DFT results

Cu6VWSe8 [F-43m]
functional: r²SCAN
hole effective density of states (Nv) at 300 K: 1.7e+20 cm^-3
energy separation to the next valence band of the same spin: 1.12 eV
energy distance to the opposite-spin VBM: 0.99 eV

V2O3F [Cmcm]
functional: r2SCAN+U
hole effective density of states (Nv) at 300 K: 5.4e+19 cm^-3
energy separation to the next valence band of the same spin: 0.00 eV
energy distance to the opposite-spin VBM: 1.90 eV

CaIrO3-type ferric oxide
functional: r2SCAN+U
hole effective density of states (Nv) at 300 K: 2.5e+19 cm^-3
energy separation to the next valence band of the same spin: 0.66 eV
energy distance to the opposite-spin VBM: 0.30 eV

AgCr2PaO8 [I-4m2]
functional: r²SCAN
hole effective density of states (Nv) at 300 K: 5.3e+19 cm^-3
energy separation to the next valence band of the same spin: 0.25 eV
energy distance to the opposite-spin VBM: 1.02 eV

Na3Li3CrBr8 [C2/m]
functional: r2SCAN+U+rVV10
hole effective density of states (Nv) at 300 K: 7e+19 cm^-3
energy separation to the next valence band of the same spin: 1.21 eV
energy distance to the opposite-spin VBM: 1.91 eV

KRaGdWO6 [F-43m]
functional: r²SCAN
hole effective density of states (Nv) at 300 K: 7.8e+20 cm^-3
energy separation to the next valence band of the same spin: 0.00 eV
energy distance to the opposite-spin VBM: 0.01 eV

CsEuO2 [P63/mmc]
functional: r²SCAN
hole effective density of states (Nv) at 300 K: 2.5e+20 cm^-3
energy separation to the next valence band of the same spin: 0.00 eV
energy distance to the opposite-spin VBM: 1.30 eV

In2TiCl5 [Cm]
functional: r2SCAN+U+rVV10
hole effective density of states (Nv) at 300 K: 1.9e+20 cm^-3
energy separation to the next valence band of the same spin: 0.67 eV
energy distance to the opposite-spin VBM: 0.64 eV

MgCr2O2(PO4)2 [P1]
functional: r2SCAN+U
hole effective density of states (Nv) at 300 K: 4e+19 cm^-3
energy separation to the next valence band of the same spin: 0.51 eV
energy distance to the opposite-spin VBM: 1.10 eV

BaV13O18 [P1]
functional: r2SCAN+U
hole effective density of states (Nv) at 300 K: 7.6e+20 cm^-3
energy separation to the next valence band of the same spin: 0.01 eV
energy distance to the opposite-spin VBM: 0.18 eV

LaCrOS2 [Pnma]
functional: r²SCAN
hole effective density of states (Nv) at 300 K: 4.5e+19 cm^-3
energy separation to the next valence band of the same spin: 0.00 eV
energy distance to the opposite-spin VBM: 0.07 eV

Cs2RbTiBr6 [Pmmn]
functional: r2SCAN+U+rVV10
hole effective density of states (Nv) at 300 K: 1.3e+20 cm^-3
energy separation to the next valence band of the same spin: 0.00 eV
energy distance to the opposite-spin VBM: 1.10 eV